Computed values

MgCrGaO4 in No. 74
functional: r2SCAN
remark: not the ground state
atomic volume: 10.1 Å3/atom

Ca2CrTa2O8 in No. 2
functional: r²SCAN+U
atomic volume: 12.7 Å3/atom

Rb3PaNp2Te6 in No. 12
functional: r²SCAN+rVV10
atomic volume: 38.4 Å3/atom

ordered CdS0.75Se0.25 in No. 115
functional: PBEsol
atomic volume: 25.5 Å3/atom